r2SCAN predicts that a Co₂TaB₂(116) slab (space group #139) (spin-restricted) has a vacuum work function of 4.49 eV.

r2SCAN predicts that an ordered MnCo₂Ge₀.₅Si₀.₅(112) slab (space group #123) has a vacuum work function of 4.68 eV.

r2SCAN gives the (10-14) surface of Sc2Pd3Ga (space group P-3m1) a vacuum work function of 3.83 eV.

LDA gives the (101) surface of CaPd4Sn2 (space group I4/mcm) (14.5 Å film) a vacuum work function of 4.20 eV.